Computed values

When PaBiBa<sub>2</sub>O<sub>6</sub> (R-3, No. 148) is calculated with DFT-r2SCAN, the conventional cell volume (hexagonal axes) is 523.8 Å³ and the number of formula units Z is 3.

When Cu<sub>2</sub>C (R-3m, No. 166) is calculated with DFT-r2SCAN, the volume of the conventional unit cell (hexagonal axes, Z = 6) is 210.6 Å³ and the volume per atom is 11.70 Å³.

When MnCo2Zn (Imm2) is calculated with DFT-r2SCAN, the conventional cell volume (Z = 2) is 97.92 Å³.

We ran PBE+D3(BJ) on ordered CdTe<sub>0.5</sub>Se<sub>0.5</sub> (P-4m2, No. 115) and found that its volume of the conventional unit cell is 127.9 Å³, its number of atoms in the cell is 4 and its volume per atom is 31.97 Å³.

When Sn<sub>2</sub>AgNi<sub>5</sub> (Amm2, No. 38) is calculated with DFT-r2SCAN, the unit cell volume is 215.9 Å³, the number of atoms in the cell is 16 and the volume per atom is 13.49 Å³.

When TaMo2WN4 (Amm2) is calculated with PET-OMat-S (machine-learned potential), the volume of the unit cell is 166.7 Å³ and the number of atoms in the cell is 16.

When ScSb<sub>3</sub>Se<sub>2</sub>Te<sub>4</sub> (Pm, No. 6) is calculated with PBE+D3(BJ), the conventional cell volume (10 atoms) is 289.9 Å³.

When V<sub>2</sub>TiCN<sub>2</sub> (I4mm, No. 107) is calculated with PET-OMAD-S (machine-learned potential), the cell volume V (12 atoms) is 106.7 Å³.

When CoVSi (Pnma, No. 62) is calculated with DFT-PBEsol, the volume of the unit cell (Z = 4) is 140.1 Å³ and the volume per atom is 11.67 Å³.

We ran DFT-PBEsol on GdRh (Pm-3m) and found that its cell volume V (2 atoms) is 39.46 Å³.

We ran PET-OMat-S (machine-learned potential) on YAu (Cmcm) and found that its cell volume is 192.3 Å³ and its number of formula units Z is 4.

We ran DFT-PBEsol on AuCu3-type Bi<sub>3</sub>La and found that its volume of the unit cell is 120.5 Å³ and its number of atoms in the cell is 4.

We ran PET-OMat-S (machine-learned potential) on TaMoWC<sub>3</sub> (P-6, No. 174) and found that its conventional cell volume is 64.92 Å³ and its number of formula units Z is 1.

When Ni<sub>4</sub>Nb<sub>3</sub>Ta (I4mm, No. 107) is calculated with DFT-r2SCAN, the volume of the conventional unit cell is 229.6 Å³ and the number of formula units Z is 2.

When WHgBa<sub>2</sub>O<sub>6</sub> (I4/m, No. 87) is calculated with DFT-HSE06, the unit cell volume (20 atoms) is 299.4 Å³ and the volume per atom is 14.97 Å³.

We ran DFT-PBEsol on α-SnS and found that its unit-cell volume (Z = 4) is 187.9 Å³.

When TeO<sub>2</sub> (Ima2, No. 46) is calculated with DFT-PBEsol, the volume of the unit cell is 392.6 Å³ and the number of formula units Z is 8.

When La<sub>3</sub>K<sub>2</sub>Te<sub>4</sub> (P-3m1, No. 164) is calculated with r²SCAN+rVV10, the volume of the conventional unit cell (Z = 1) is 364.2 Å³.

When Pt<sub>2</sub>ScLaO<sub>8</sub> (P-1, No. 2) is calculated with SevenNet-l3i5 (machine-learned potential) (remark: doubtful: it relaxed to a cell whose proportions differ from the given one's by over 8%), the conventional cell volume is 169.8 Å³ and the number of formula units Z is 1.

We ran r²SCAN-L on ordered ZnS<sub>0.75</sub>Te<sub>0.25</sub> (I-42m, No. 121) and found that its cell volume is 346.3 Å³ and its number of atoms in the cell is 16.

When FeAl<sub>3</sub> (Pm-3m, No. 221) is calculated with PBE+SOC (remark: doubtful), the unit cell volume is 54.70 Å³ and the number of formula units Z is 1.

We ran DFT-r2SCAN on Sr2TaO4 (I4/mmm) and found that its volume of the conventional unit cell (14 atoms) is 203.8 Å³.

When T′-Nd2CuO4 (I4/mmm) is calculated with MACE-MPA-0 (machine-learned potential), the unit cell volume (14 atoms) is 195.3 Å³.

We ran DFT-r2SCAN on NbLuO<sub>4</sub> (P-4m2, No. 115) and found that its volume of the conventional unit cell (6 atoms) is 67.29 Å³.

When In<sub>3</sub>Se<sub>2</sub> (R-3m, No. 166) is calculated with r²SCAN+rVV10, the conventional cell volume (hexagonal axes, 15 atoms) is 395.2 Å³.

When HfRhPtAl (I-4m2) is calculated with PET-OMat-S (machine-learned potential), the unit cell volume (8 atoms) is 128.3 Å³.

When Nb<sub>2</sub>CAl MAX phase is calculated with SevenNet-0 (machine-learned potential), the volume of the conventional unit cell is 118.4 Å³, the number of formula units Z is 2 and the volume per atom is 14.80 Å³.

When In<sub>6</sub>ScY (P4/mmm, No. 123) is calculated with revTPSS, the unit cell volume is 185.7 Å³ and the number of atoms in the cell is 8.

When Sc<sub>7</sub>CuCl<sub>12</sub> (R-3, No. 148) is calculated with DFT-r2SCAN, the unit cell volume (hexagonal axes) is 1376 Å³ and the number of atoms in the cell is 60.

We ran PET-OMat-S+D3(BJ) (machine-learned potential) on AlSe (C2/m, No. 12) and found that its unit-cell volume (Z = 4) is 204.8 Å³ and its volume per atom is 25.60 Å³.

We ran DFT-r2SCAN on Y5SiS4 (I4/m) and found that its volume of the conventional unit cell (20 atoms) is 440.0 Å³.

When NbWO4 (Pmn21) is calculated with DFT-PBE, the cell volume V is 139.7 Å³, the number of atoms in the cell is 12 and the volume per atom is 11.64 Å³.